orthorhombic LuGeF₇ (P2₁2₁2₁) by r2SCAN meta-GGA → volume 13 Å³/atom
TlInPo2 (I4/mcm) by r2SCAN+rVV10 → volume 34 Å³/atom